r2SCAN+rVV10 predicts that NaLa₆OsI₁₂ (R-3) has a stiffness coefficient c11 of 33.8 GPa, a stiffness coefficient c12 of 11.0 GPa, a stiffness coefficient c13 of 10.6 GPa, a stiffness coefficient c33 of 25.6 GPa, a stiffness coefficient c44 of 11.6 GPa and a stiffness coefficient c14 of 4.8 GPa.
r2SCAN+rVV10 predicts that Cs₂Mg(SCN)₄·2H₂O (C2/c) has a cesium phonon band centre of 57 cm⁻¹, a magnesium phonon band centre of 303 cm⁻¹, a carbon phonon band centre of 760 cm⁻¹, an oxygen phonon band centre of 376 cm⁻¹, a nitrogen phonon band centre of 554 cm⁻¹ and a hydrogen phonon band centre of 1638 cm⁻¹.
r²SCAN predicts that Nb₃Cr₈Al (P3m1) has an average Bader volume of Nb of 14.8 Å^3, an average Bader volume of Cr of 13.3 Å^3 and an average Bader volume of Al of 10.6 Å^3.
r²SCAN predicts that ordered NiGe₀.₁₂₅Si₀.₈₇₅ (P-1) has an ω_max of 410 cm⁻¹, an average phonon frequency ⟨ω⟩ of 252 cm⁻¹, a Debye temperature from the mean lattice vibrational frequency of 484 K, a widest gap in the phonon density of states of 0 cm⁻¹, a ZPE of 47.0 meV/atom and a constant-volume specific heat (Cv, 298 K) of 0.473 J g⁻¹ K⁻¹.